First-principles data

BaPd2PtGa4 (R-3m) / r2SCAN meta-GGA / R at λ = 450 nm: 35 % / R at λ = 550 nm: 59 % / R at λ = 633 nm: 64 % / R at λ = 650 nm: 64 %
ZrCu4Al2 (P2_1/m, #11) / r2SCAN meta-GGA / R at λ = 450 nm: 50 % / R at λ = 550 nm: 53 % / R at λ = 633 nm: 55 % / R at λ = 650 nm: 55 %
Ag3TeS4 (I-42m, #121) / r2SCAN+rVV10 / R at λ = 450 nm: 32 % / R at λ = 550 nm: 34 % / R at λ = 633 nm: 32 % / R at λ = 650 nm: 33 %
Sc2CoAl4Si2 (I4/mmm, #139) / r2SCAN meta-GGA / R at λ = 450 nm: 45 % / R at λ = 550 nm: 46 % / R at λ = 633 nm: 46 % / R at λ = 650 nm: 46 %
PdAl2 (Fm-3m, #225) / r2SCAN meta-GGA / R at λ = 450 nm: 41 % / R at λ = 550 nm: 87 % / R at λ = 633 nm: 91 % / R at λ = 650 nm: 92 %
ZrNi2Ir (P4/mmm) / r2SCAN meta-GGA / R at λ = 450 nm: 66 % / R at λ = 550 nm: 62 % / R at λ = 633 nm: 59 % / R at λ = 650 nm: 59 %
Ti5H6 (Immm, #71) / r2SCAN meta-GGA / R at λ = 450 nm: 49 % / R at λ = 550 nm: 49 % / R at λ = 633 nm: 51 % / R at λ = 650 nm: 51 %
La2Rh5Cu2In (P4/mbm) / r2SCAN meta-GGA / R at λ = 450 nm: 48 % / R at λ = 550 nm: 51 % / R at λ = 633 nm: 56 % / R at λ = 650 nm: 57 %
SrMgAg4Zn2 (R-3m, #166) / r2SCAN meta-GGA / R at λ = 450 nm: 45 % / R at λ = 550 nm: 83 % / R at λ = 633 nm: 84 % / R at λ = 650 nm: 84 %
Y3Cu2Ga4 (C2/m, #12) / r2SCAN meta-GGA / R at λ = 450 nm: 40 % / R at λ = 550 nm: 47 % / R at λ = 633 nm: 57 % / R at λ = 650 nm: 58 %
La3Rh7P4 (C2/m, #12) / r2SCAN meta-GGA / R at λ = 450 nm: 46 % / R at λ = 550 nm: 48 % / R at λ = 633 nm: 51 % / R at λ = 650 nm: 51 %
NiRh3 (I4/mmm, #139) / r2SCAN meta-GGA / R at λ = 450 nm: 73 % / R at λ = 550 nm: 80 % / R at λ = 633 nm: 81 % / R at λ = 650 nm: 81 %